DFT results

Task: estimate the HSE06 + SOC result for hole transport in ZnAlAsS (R3m, No. 160).
Answer: S (300 K, doping 1e+18 cm⁻³) 413 μV K⁻¹, S (300 K, doping 1e+19 cm⁻³) 226 μV K⁻¹, S (300 K, doping 1e+20 cm⁻³) 100 μV K⁻¹ and S (300 K, doping 1e+21 cm⁻³) 42 μV K⁻¹

Task: estimate the PBEsol result for Ga4AlP5 (I-4m2) (at 1.5 GPa).
Answer: energy at which optical absorption first reaches 10 per micrometre 2.751 eV, power reflection coefficient at 589 nm 33.35 %, refractive index n (λ = 589 nm) 3.734, absorption index k at 589 nm 0.038 and absorption index k at 193 nm 2.834

Task: estimate the r2SCAN+rVV10 result for K2PdAs2 (Cmcm).
Answer: Bader partial charge averaged over K sites 0.77 e, Bader partial charge averaged over Pd sites -0.31 e and Bader partial charge averaged over As sites -0.62 e

Q: What does r2SCAN give for Mg6MnCrO8 (P4/mmm, No. 123)?
A: The mean Mn spin magnetic moment including the spin polarization it induces is 4.95 μB and the mean Cr spin magnetic moment including the spin polarization it induces is 4 μB.